## Y$_2$FeO$_5$ [Pnma], evaluated at temperature T = 300 K
r²SCAN+U results
cubic forces at classical thermal displacements percent of harmonic: 16
four phonon percent of heat carrying phonons scattering: 3
tunnelling percent of conductivity: 8

## MgMnF$_4$ [P2$_1$/c], evaluated at temperature T = 300 K
r²SCAN+U results
cubic forces at classical thermal displacements percent of harmonic: 21
four phonon percent of heat carrying phonons scattering: 11
tunnelling percent of conductivity: 9